Crystal; Symmetry; System; Theory; Remark; Result
PbGaF₅; C2/c; -; HSE06+BSE; -; median optical transition energy 7.667 eV
Ag₂HgSnS₂Se₂; Amm2; -; r2SCAN; doubtful; median optical transition energy 3.295 eV
CaSiF₆; R3̄; -; HSE06+BSE; -; median optical transition energy 13.45 eV
CH₄; I4̄3m; -; r2SCAN+D3(BJ); -; median optical transition energy 12.92 eV
ScHSSe; Cmc2₁; +3% biaxial strain in the (010) plane, other dimensions held; rev-vdW-DF2; -; "median optical transition energy 4.457 eV; E_strain 12.56 meV per atom; direction-averaged in-plane stress σip (positive for tension) 3.034 GPa"
Li₂BaSiO₄; I4̄2m; -2% biaxial strain in the (100) plane; r2SCAN; -; "median optical transition energy 11.68 eV; E_strain 5.121 meV per atom; direction-averaged in-plane stress σip (positive for tension) -3.167 GPa"
HgCN₂; P2₁/c; -; r2SCAN+rVV10; -; median optical transition energy 6.625 eV
AgH₄WNTe₄; I4̄; -; TASK; -; median optical transition energy 2.994 eV
Bi₆O₈Se; R3̄; -; PBEsol; -; median optical transition energy 4.531 eV
K₃Ag₃SbAs; R3m; at 4.5 GPa; PBEsol; -; median optical transition energy 2.505 eV
MgCdTe2; Amm2; +3% uniaxial strain along [010]; LAK; -; "median optical transition energy 5.023 eV; E_strain 2.115 meV per atom; applied uniaxial stress (σ > 0 for tension) 0.595 GPa"
NaHg₂InS₄; Cm; on the lattice of AgHg2InS4; PBEsol; -; median optical transition energy 4.365 eV
MgAs₃P; Pc; -; evGW0@r2SCAN; -; median optical transition energy 4.602 eV
CdNb₂O₆; C2/m; -1.2% biaxial strain in the (001) plane; r2SCAN; -; "median optical transition energy 7.747 eV; E_strain 3.059 meV per atom; direction-averaged in-plane stress σip (positive for tension) -2.827 GPa"
Ga₄Se₄TeS; Pmm2; 2 + 2 superlattice; B3LYP; -; median optical transition energy 6.423 eV
Mg2C; Fm-3m; -; HSE06; -; median optical transition energy 5.466 eV
GePt₂S₄Se₂; P3m1; -; r2SCAN+rVV10; -; median optical transition energy 3.050 eV